## Cs$_{2}$AgAs$_{2}$O$_{7}$ (space group Cm)
r²SCAN results
volume per atom: 19.8 A^3/atom

## intermetallic KSrBi (space group P4/nmm)
GGA-PBE results
volume per atom: 46.9 A^3/atom